| compound | symmetry | functional | result |
|---|---|---|---|
| KLi3Ca4Cl12 | Im-3 | r2SCAN+rVV10 | nearest neighbours (Li–Cl) 2.50 Å; nearest neighbours (Ca–Cl) 2.71 Å; nearest neighbours (K–Cl) 3.58 Å |
| Sc2Zn3In | No. 69 | r2SCAN meta-GGA | nearest neighbours (Zn–Zn) 2.47 Å; nearest neighbours (Zn–In) 2.64 Å; nearest neighbours (Sc–Zn) 2.95 Å; nearest neighbours (Sc–In) 3.04 Å |
| Hf4InC2Se | No. 187 | r2SCAN meta-GGA | nearest neighbours (Hf–C) 2.29 Å; nearest neighbours (Hf–Se) 2.75 Å; nearest neighbours (Hf–In) 3.13 Å |
| SrMgCu10 | No. 47 | r2SCAN meta-GGA | nearest neighbours (Cu–Cu) 2.42 Å; nearest neighbours (Mg–Cu) 2.69 Å; nearest neighbours (Sr–Cu) 2.99 Å |
| Zr2CuP | No. 11 | r2SCAN meta-GGA | nearest neighbours (Cu–P) 2.34 Å; nearest neighbours (Zr–P) 2.70 Å |
| Fr2MnTiS4 | No. 70 | r2SCAN+rVV10 | nearest neighbours (Ti–S) 2.27 Å; nearest neighbours (Mn–S) 2.37 Å; nearest neighbours (Fr–S) 3.67 Å |
| Ba2PdInO6 | No. 225 | r2SCAN meta-GGA | nearest neighbours (Pd–O) 1.99 Å; nearest neighbours (In–O) 2.13 Å; nearest neighbours (Ba–O) 2.91 Å |
| Co2Ir | No. 62 | r2SCAN meta-GGA | nearest neighbours (Co–Ir) 2.54 Å |